Computed values

Sn3CSi6 in Cm, No. 8 by PET-OMAD-S (machine-learned potential) => unit cell volume (20 atoms) 429.8 Å³, volume per atom 21.49 Å³
V4Ni2O13 in P-1, No. 2 by r2SCAN+U => unit cell volume 261.1 Å³, number of atoms in the cell 19, volume per atom 13.74 Å³
PtRh2 in P-3m1, No. 164 by r²SCAN => unit cell volume 42.78 Å³, number of formula units Z 1
PbNb2C in P63/mmc, No. 194 by r2SCAN+rVV10 => unit cell volume 131.1 Å³, number of atoms in the cell 8
AuYO2 in R-3m, No. 166 by PBEsol => unit cell volume (hexagonal axes, 12 atoms) 194.0 Å³
TaCu3 in Fm-3m by EAM (force field) => unit cell volume 210.7 Å³, number of atoms in the cell 16
RuTi2Ta in P4/mmm, No. 123 by TM => unit cell volume (4 atoms) 63.33 Å³
NaAs in F-43m, No. 216 by PBEsol => unit cell volume 269.6 Å³, number of formula units Z 4
Al4NP3 in Amm2, No. 38 by GFN1-xTB (tight binding) => unit cell volume (16 atoms) 309.7 Å³
Fe3Ni5 in Pm by MACE-MPA-0 (machine-learned potential) => unit cell volume 90.80 Å³, number of atoms in the cell 8
AlGa5Te6 in Cm by r2SCAN+rVV10 => unit cell volume 733.4 Å³, number of atoms in the cell 24
ordered MgSe0.75Te0.25 in P3m1, No. 156 by PBE => unit cell volume (8 atoms) 229.0 Å³
Hf7CeO16 in P1, No. 1 by r2SCAN+rVV10 => unit cell volume (24 atoms) 273.1 Å³
GeSb2S4 in R3m, No. 160 by r2SCAN+rVV10 => unit cell volume (hexagonal axes, Z = 3) 489.1 Å³
Ni5ZrB2 in P21/m, No. 11 by r²SCAN => unit cell volume (16 atoms) 166.9 Å³
AuMgBa in P4/nmm, No. 129 by r²SCAN => unit cell volume (6 atoms) 184.3 Å³
ScMnPd6 in P4/mmm by PBEsol => unit cell volume (Z = 1) 118.6 Å³
CrFeRbS3 in P21/m, No. 11 by r²SCAN => unit cell volume 263.5 Å³, number of formula units Z 2
RuMo3N4 in P-6m2 by MACE-MPA-0 (machine-learned potential) => unit cell volume 79.06 Å³, number of atoms in the cell 8
AlGa4Mn in I4/mcm, No. 140 by r²SCAN => unit cell volume (Z = 4) 397.9 Å³
AuTeI in P21/c, No. 14 by PBE+D3(BJ) => unit cell volume (Z = 4) 379.8 Å³
TiNbLaKO6 in F-43m, No. 216 by LAK => unit cell volume 511.3 Å³, number of atoms in the cell 40
wurtzite zinc telluride by LDA => unit cell volume (4 atoms) 109.4 Å³
PbCa in P4/mmm, No. 123 by r²SCAN => unit cell volume 58.84 Å³, number of formula units Z 1
PtCrNa4F12 in R-3m, No. 166 by PBE => unit cell volume (hexagonal axes) 759.2 Å³, number of formula units Z 3
AuSbSn in R-3m, No. 166 by r²SCAN (remark: doubtful: it relaxed to a cell whose proportions differ from the given one's by over 8%) => unit cell volume (hexagonal axes, Z = 6) 488.4 Å³, volume per atom 27.13 Å³
Cu6Pt5PdNi2Co2 in P1, No. 1 by EAM (force field) => unit cell volume 203.4 Å³, number of atoms in the cell 16, volume per atom 12.71 Å³
Cu3O in P-31m by optB88-vdW => unit cell volume (Z = 2) 88.82 Å³, volume per atom 11.10 Å³
AcCdBiO in P4/nmm by r2SCAN+rVV10 => unit cell volume 199.4 Å³, number of atoms in the cell 8
Pb5S4Se in R3m, No. 160 by HSE06 => unit cell volume (hexagonal axes) 902.6 Å³, number of formula units Z 3
Co2Rh in Fd-3m by r²SCAN => unit cell volume (Z = 8) 288.2 Å³
SnHfO4 in P2/c, No. 13 by PBE0 => unit cell volume 144.7 Å³, number of formula units Z 2